First-principles data

tetragonal titanium ruthenium rhodium antimonide TiRuRhSb in #119 | r²SCAN | E_above_hull 104 meV atom⁻¹ | crystal binding energy relative to isolated atoms 5.34 eV/atom | DOS(EF) 0.19 per eV per atom | unenhanced Sommerfeld coefficient γ 1.84 mJ/(mol K²) | density ρ 10.03 g/cm³ | formation energy per atom including spin-orbit coupling -0.597 eV/atom
tetragonal TiNi12Ga3 intermetallic in #123 | r²SCAN | E_above_hull 0.0 meV atom⁻¹ | crystal binding energy relative to isolated atoms 4.65 eV/atom | DOS(EF) 0.60 per eV per atom | unenhanced Sommerfeld coefficient γ 22.6 mJ/(mol K²) | density ρ 8.95 g/cm³
orthorhombic NbRu6Ga5 intermetallic in #65 | r²SCAN | E_above_hull 0.0 meV atom⁻¹ | crystal binding energy relative to isolated atoms 5.30 eV/atom | DOS(EF) 0.66 per eV per atom | unenhanced Sommerfeld coefficient γ 18.7 mJ/(mol K²) | density ρ 10.48 g/cm³
hexagonal MgPdAg intermetallic in #194 | r²SCAN | E_above_hull 81 meV atom⁻¹ | crystal binding energy relative to isolated atoms 3.29 eV/atom | DOS(EF) 0.31 per eV per atom | unenhanced Sommerfeld coefficient γ 2.16 mJ/(mol K²) | density ρ 8.03 g/cm³